1. BaMg2S3 (Cmcm, #63): r2SCAN average volume per atom 26 A^3/atom
2. ZnHgSSe (Cc, #9): r2SCANh average volume per atom 24 A^3/atom
3. Li4RaSb2 (R-3m, #166), under biaxial strain of -0.5% in the (0001) plane: r2SCAN average volume per atom 26 A^3/atom
4. Ag3SbO4 (P-43n, #218), -2% [110] uniaxial strain: PBEsol average volume per atom 15 A^3/atom